- Ir5Sc2SiB2 in P4/mbm: HSE06 + SOC undoped Seebeck coefficient (300 K) -15 μV/K, undoped Seebeck coefficient (600 K) -31 μV/K, undoped Seebeck coefficient (900 K) -44 μV/K
- MgFe(SeO4)2 in I-4m2: r²SCAN+U distance to the next valence band of its spin 1.71 eV
- SnKI2Br in P2_1/m: r²SCAN+rVV10 field gradient Vzz (I) 23.1 ×10²¹ V/m², field gradient's asymmetry (I) 0.80, quadrupole coupling size (I) 384 MHz, highest NQR line (I) 105 MHz, field gradient Vzz (Br) 29.0 ×10²¹ V/m², field gradient's asymmetry (Br) 0.15
- MgSr4S5 in I4/mmm: PBEsol computed smallest direct gap 2.166 eV
- RhLiF6 in R-3, (10-14)-oriented surface, F termination above F, from the bulk band edges: r2SCAN surface ionization energy 8.5 eV
- TaTiLaGe2 in I-4m2: r2SCAN plasma frequency 3.37 eV, rms Fermi velocity 3.79 ×10⁵ m/s, resistivity times mean free path 16.9 ×10⁻¹⁶ Ω m², lowest plasma frequency 2.92 eV, highest plasma frequency 3.57 eV, resistivity times mean free path along best axis 15.2 ×10⁻¹⁶ Ω m²
- spinel Cu2GeO4 in I4_1/amd: r²SCAN+U lead of the best altermagnetic order over the best other -13.3 meV per magnetic atom
- ordered In0.5Al0.5P in I-42d, -1.5% biaxial strain in the (001) plane: HSE06 (remark: without LO-TO splitting) top optical phonon 453 cm-1
- Mo8V3 in C2/m: r2SCAN unscreened plasma energy of free electrons 7.01 eV, least unscreened plasma energy over polarisations 6.66 eV, lowest plasmon 11.22 eV, plasmonic quality −ε1/ε2 at 633 nm 0.01, sunlight absorbed by an opaque piece 34 %, daylight through a 10 nm film 14 %
- AlPt6La2B in I4mm: r2SCAN elastic constant (C11) 213 GPa, elastic constant (C12) 112 GPa, elastic constant (C13) 118 GPa, elastic constant (C33) 231 GPa, elastic constant (C44) 52.2 GPa, elastic constant (C66) 52.9 GPa
- Mg2Pd in I4/mcm, (100) surface, 9.5 Å film: r²SCAN+SOC (remark: doubtful: it includes the strain energy of another functional's geometry) surface energy 1.3 J/m2
- CuCs5O2Se in P4/mmm: r2SCAN r2SCAN gap without the coupling 1.07 eV